Computed values

the Ni3Au/a-HfO2 interface was studied in r2SCAN with HSE06 band edges (remark: a learned potential made the glass; doubtful), where its hole barrier height equals 3.456 eV. Within r2SCAN with HSE06 band edges, the Au3Mo/a-Al2O3 interface (remark: a learned potential made the glass; doubtful) is found to have a hole barrier height of 3.64 eV. an a-Al0.9Si0.1O1.55/4H-SiC gate stack was studied in r2SCAN with hybrid band edges (remark: a learned potential made the glass), where its VBO (barrier for holes) equals 3.146 eV. monolayer BiOI on RuO2(110) was studied in r2SCAN+rVV10 with HSE06 band edges (remark: this method failed a lab check: a barrier's change between two contacts, against spectra), where its hole barrier height equals 1.77 eV. amorphous Hf0.8La0.2O1.9 on GaN was studied in r2SCAN with hybrid band edges (remark: a learned potential made the glass), where its VBO (barrier for holes) equals 1.144 eV. an a-Sc0.9Sr0.1O1.45/GaN gate stack was studied in r2SCAN with hybrid band edges (remark: a learned potential made the glass), where its VBO (barrier for holes) equals 1.023 eV. Within r2SCAN with hybrid band edges, an a-Sc0.6Al0.4O1.5/4H-SiC gate stack (remark: a learned potential made the glass) is found to have a VBO (barrier for holes) of 2.12 eV.